| Crystal | Space group | Method | Result |
|---|---|---|---|
| Ti | Fddd | TM | unit cell volume (8 atoms) 136.9 Å³ |
| V2ZnHg3Ga2 | Fmmm | DFT (PBEsol) | unit cell volume 523.9 Å³; number of atoms in the cell 32; volume per atom 16.37 Å³ |
| strontium calcium indium arsenide SrCa2In2As4 | C2/m | HSE06 hybrid DFT | unit cell volume (18 atoms) 527.3 Å³ |
| CN3Nb4 | P-3m1 | PET-OMat-S (machine-learned potential) | unit cell volume 88.20 Å³; number of atoms in the cell 8 |
| rutile IrO2 | - | MACE-MPA-0 (machine-learned potential) | unit cell volume (6 atoms) 66.66 Å³; volume per atom 11.11 Å³ |
| rubidium sodium thallium iodide RbNa2Tl3I6 | C2/m | PET-OMAD-S (machine-learned potential) | unit cell volume 945.9 Å³; number of atoms in the cell 24 |
| BrClN2U2 | P4mm | r2SCAN meta-GGA | unit cell volume 116.0 Å³; number of atoms in the cell 6 |
| anatase-type SnO2 | I41/amd | DFT (PBEsol) | unit cell volume (12 atoms) 165.4 Å³ |